Calculated properties

- Tl3TaS4 (I-43m): r2SCAN+rVV10 E_hull 0.0 meV per atom, crystal binding energy relative to isolated atoms 4.25 eV atom⁻¹, D_calc 6.84 g cm⁻³, formation energy with SOC -0.731 eV atom⁻¹
- monoclinic strontium manganese iodide (SrMnI4) (No. 12): r2SCAN+U+rVV10 E_hull 43 meV per atom, D_calc 4.54 g cm⁻³, formation energy with SOC -1.336 eV atom⁻¹
- double perovskite CaO6OsSr2: r²SCAN E_hull 0.0 meV per atom, crystal binding energy relative to isolated atoms 5.59 eV atom⁻¹, D_calc 6.06 g cm⁻³, formation energy with SOC -2.513 eV atom⁻¹
- LiSrRhH6 (F-43m): r²SCAN E_hull 0.0 meV per atom, crystal binding energy relative to isolated atoms 3.10 eV atom⁻¹, D_calc 3.48 g cm⁻³